spin-polarised G0W0 from r2SCAN (with PBEsol+U's spin-orbit coupling added) run on SrCrO₂ [P4/mmm, No. 123], start: r²SCAN finished: r2SCAN+G0W0 band gap with SOC = 1.08 eV, energy separation between spin-up and spin-down conduction band minima from single-shot GW on r2SCAN with SOC = 0.00 eV, onset of unoccupied d states measured from the conduction band bottom (G0W0+SOC, r2SCAN starting point) = 0.47 eV
spin-polarised G0W0 from r2SCAN (with PBEsol+U's spin-orbit coupling added) run on double perovskite Ba2MnMoO6 [Fm-3m], start: r²SCAN finished: r2SCAN+G0W0 band gap with SOC = 2.03 eV, energy separation between spin-up and spin-down conduction band minima from single-shot GW on r2SCAN with SOC = 0.00 eV, onset of unoccupied d states measured from the conduction band bottom (G0W0+SOC, r2SCAN starting point) = 0.00 eV
spin-polarised G0W0 from r2SCAN (with PBEsol+U's spin-orbit coupling added) run on BaMn₂O₃ [Immm, No. 71], start: r²SCAN finished: r2SCAN+G0W0 band gap with SOC = 2.33 eV, energy separation between spin-up and spin-down conduction band minima from single-shot GW on r2SCAN with SOC = 0.00 eV, onset of unoccupied d states measured from the conduction band bottom (G0W0+SOC, r2SCAN starting point) = 1.00 eV
spin-polarised G0W0 from r2SCAN (with PBEsol+U's spin-orbit coupling added) run on O'3-NaNiO₂ [C2/m, No. 12], start: r²SCAN finished: r2SCAN+G0W0 band gap with SOC = 1.13 eV, energy separation between spin-up and spin-down conduction band minima from single-shot GW on r2SCAN with SOC = 0.00 eV, onset of unoccupied d states measured from the conduction band bottom (G0W0+SOC, r2SCAN starting point) = 0.00 eV
spin-polarised G0W0 from r2SCAN (with PBEsol+U's spin-orbit coupling added) run on BaMn(TeO₃)₂ [R3̄, No. 148], start: r²SCAN finished: r2SCAN+G0W0 band gap with SOC = 4.15 eV, energy separation between spin-up and spin-down conduction band minima from single-shot GW on r2SCAN with SOC = 0.00 eV, onset of unoccupied d states measured from the conduction band bottom (G0W0+SOC, r2SCAN starting point) = 1.50 eV
spin-polarised G0W0 from r2SCAN (with PBE+U's spin-orbit coupling added) run on ilmenite CoMnO₃, start: r²SCAN finished: r2SCAN+G0W0 band gap with SOC = 1.17 eV, energy separation between spin-up and spin-down conduction band minima from single-shot GW on r2SCAN with SOC = 0.33 eV, onset of unoccupied d states measured from the conduction band bottom (G0W0+SOC, r2SCAN starting point) = 0.00 eV
spin-polarised G0W0 from r2SCAN (with PBE+U's spin-orbit coupling added) run on CaMn2As2 [P-3m1], start: r²SCAN finished: r2SCAN+G0W0 band gap with SOC = 0.85 eV, energy separation between spin-up and spin-down conduction band minima from single-shot GW on r2SCAN with SOC = 0.00 eV, onset of unoccupied d states measured from the conduction band bottom (G0W0+SOC, r2SCAN starting point) = 0.00 eV